Simulation summary

We ran SevenNet-0 (machine-learned potential) on GaIn$_{5}$N$_{6}$ (P3m1, #156) and found that its cell volume V is 184.3 Å³, its number of atoms in the cell is 12 and its volume per atom is 15.36 Å³.
When Be$_{2}$C$_{4}$Zr$_{3}$ (R$\bar{3}$m, #166) is calculated with r²SCAN+rVV10, the conventional cell volume (hexagonal axes, Z = 3) is 297.8 Å³.
We ran LDA on CdHg$_{4}$SeTe$_{4}$ (Imm2, #44) and found that its cell volume V is 630.4 Å³ and its number of formula units Z is 2.
When KMn15S15Cl (Cm) is calculated with r²SCAN, the unit cell volume (Z = 2) is 1419 Å³ and the volume per atom is 22.17 Å³.